Mg5Bi2Sb8 (I4122), temperature: 900, bands: hse06, carriers: electrons, doping: 19 by AMSET without the carriers' screening of phonons (r2SCAN's bands fitted to HSE06's, with spin-orbit coupling) => μn at 900 K from AMSET 58 cm²/Vs, electron mobility μe at 900 K along the second-highest-mobility axis (AMSET) 69 cm²/Vs, relative contribution of polar optical phonons to electron scattering in the pure crystal at 900 K 81 %, Fröhlich scattering rate for electrons in the pristine material at 900 K 68.3 per ps, electron mobility at n = 10¹⁹ cm⁻³ and 900 K (AMSET) 49 cm²/Vs, electron conductivity σn at 900 K (10¹⁹ electrons/cm³, AMSET) 79 S/cm
rhombohedral CaMgS2 (#166) by AMSET without the carriers' screening of phonons (r2SCAN's bands fitted to HSE06's, with spin-orbit coupling) => μn at 900 K from AMSET 8 cm²/Vs, AMSET-calculated power factor (PF) at 900 K, maximised over electron concentration 10.5 μW/(cm K²), Seebeck coefficient calculated with AMSET at 900 K and an electron concentration of 10¹⁹ cm⁻³ -439 μV K⁻¹, ZT at optimal n-type doping (T = 900 K, assumed κL) 0.58, electron mobility μe at 900 K along the second-highest-mobility axis (AMSET) 8 cm²/Vs, Fröhlich scattering rate for electrons in the pristine material at 900 K 447.4 per ps